r2SCAN predicts that InIrSc2 (P4/mmm, tetragonal) has an energy above the convex hull of 9 meV atom⁻¹, a crystal binding energy relative to isolated atoms of 5.23 eV/atom, a density of states at the Fermi energy of 0.51 per eV per atom, a bare Sommerfeld coefficient of 4.80 mJ/(mol K²), a density of 8.42 g cm⁻³ and a heat of formation with spin-orbit effects included of -0.827 eV/atom.
r²SCAN+rVV10 gives P2Se (P21/m, monoclinic) a vib. entropy (50 K) of 9.3 J/(mol K), a vib. entropy (100 K) of 27.3 J/(mol K), a vib. entropy (200 K) of 60.0 J/(mol K), a vib. entropy (298 K) of 84.6 J/(mol K), a vib. entropy (600 K) of 133.2 J/(mol K) and a vib. entropy (1000 K) of 170.7 J/(mol K).